[HSE] CaAgP (Pnma): calculated minimum direct energy gap = 0.88 eV, calculated band gap with SOC = 0.87 eV
[r²SCAN] monoclinic GeLi2Se3 (Cc): lowest q = 0 optical phonon frequency ν_opt (minus sign if imaginary) = 52.80 cm⁻¹